First-principles data

DFT (r2SCAN) gives In4Pd2Sc5 (Pbam) an electric field gradient Vzz at Pd of 9.74 ×10²¹ V/m², a Pd quadrupolar asymmetry parameter ηQ of 0.30, an absolute value of the nuclear quadrupole coupling constant of palladium of 155 MHz and a highest Pd NQR frequency of 45.8 MHz.

DFT (r2SCAN) gives Ga4Au3AgCa2 (P-4m2) an electric field gradient Vzz at Ca of 1.07 ×10²¹ V/m², a Ca quadrupolar asymmetry parameter ηQ of 0.02, an absolute value of the nuclear quadrupole coupling constant of calcium of 1.06 MHz, a highest Ca NQR frequency of 0.227 MHz, an electric field gradient Vzz at Ag of 2.43 ×10²¹ V/m² and an Ag quadrupolar asymmetry parameter ηQ of 0.00.

DFT (r2SCAN) predicts that Ga6La2Ca (P6/mmm) has an electric field gradient Vzz at Ca of 0.64 ×10²¹ V/m², a Ca quadrupolar asymmetry parameter ηQ of 0.00, an absolute value of the nuclear quadrupole coupling constant of calcium of 0.628 MHz, a highest Ca NQR frequency of 0.135 MHz, an electric field gradient Vzz at La of 2.66 ×10²¹ V/m² and a La quadrupolar asymmetry parameter ηQ of 0.00.

r2SCAN+rVV10 gives Sc2Te3 (Fdd2) an electric field gradient Vzz at Sc of 1.52 ×10²¹ V/m², a Sc quadrupolar asymmetry parameter ηQ of 0.57, an absolute value of the nuclear quadrupole coupling constant of scandium of 8.10 MHz and a highest Sc NQR frequency of 1.68 MHz.

r2SCAN+U gives AmFeSrKO6 (F-43m) an electric field gradient Vzz at K of 0.23 ×10²¹ V/m², a K quadrupolar asymmetry parameter ηQ of 0.00, an absolute value of the nuclear quadrupole coupling constant of potassium of 0.335 MHz, a highest K NQR frequency of 0.168 MHz, an electric field gradient Vzz at Sr of 0.58 ×10²¹ V/m² and a Sr quadrupolar asymmetry parameter ηQ of 0.00.

r2SCAN+U gives CrZnMg30O32 (P4/mmm) an electric field gradient Vzz at Zn of -6.30 ×10²¹ V/m², a Zn quadrupolar asymmetry parameter ηQ of 0.00, an absolute value of the nuclear quadrupole coupling constant of zinc of 18.6 MHz, a highest Zn NQR frequency of 5.58 MHz, an electric field gradient Vzz at Cr of -9.69 ×10²¹ V/m² and a Cr quadrupolar asymmetry parameter ηQ of 0.00.

DFT (r2SCAN) predicts that Au4AgSr2Si3 (P-4m2) has an electric field gradient Vzz at Sr of 1.30 ×10²¹ V/m², a Sr quadrupolar asymmetry parameter ηQ of 0.86, an absolute value of the nuclear quadrupole coupling constant of strontium of 9.57 MHz, a highest Sr NQR frequency of 1.49 MHz, an electric field gradient Vzz at Ag of 7.44 ×10²¹ V/m² and an Ag quadrupolar asymmetry parameter ηQ of 0.00.

DFT (r2SCAN) predicts that Rh2ThSi2 (I4/mmm) has an electric field gradient Vzz at Si of 1.48 ×10²¹ V/m² and a Si quadrupolar asymmetry parameter ηQ of 0.00.

r2SCAN+rVV10 gives CoAu3(NH3)6(CN)6·2H2O (P-1) an electric field gradient Vzz at Co of 0.87 ×10²¹ V/m², a Co quadrupolar asymmetry parameter ηQ of 0.68, an absolute value of the nuclear quadrupole coupling constant of cobalt of 8.85 MHz, a highest Co NQR frequency of 1.80 MHz, an electric field gradient Vzz at O of -14.0 ×10²¹ V/m² and an O quadrupolar asymmetry parameter ηQ of 0.84.

DFT (r2SCAN) predicts that Ti3ZrN4 (Pm-3m) has an electric field gradient Vzz at Zr of 0.00 ×10²¹ V/m², an electric field gradient Vzz at Ti of 0.43 ×10²¹ V/m², a Ti quadrupolar asymmetry parameter ηQ of 0.00, an absolute value of the nuclear quadrupole coupling constant of titanium of 2.57 MHz and a highest Ti NQR frequency of 0.550 MHz.

r2SCAN+U predicts that Pu3Tl2TeO12 (P-1) has an electric field gradient Vzz at Tl of -18.0 ×10²¹ V/m², a Tl quadrupolar asymmetry parameter ηQ of 0.36, an electric field gradient Vzz at Te of 13.8 ×10²¹ V/m² and a Te quadrupolar asymmetry parameter ηQ of 0.45.

r2SCAN+rVV10 predicts that HfCs2Br4Cl2 (C2/m) has an electric field gradient Vzz at Cl of 6.09 ×10²¹ V/m², a Cl quadrupolar asymmetry parameter ηQ of 0.24, an absolute value of the nuclear quadrupole coupling constant of chlorine of 12.0 MHz and a highest Cl NQR frequency of 6.08 MHz.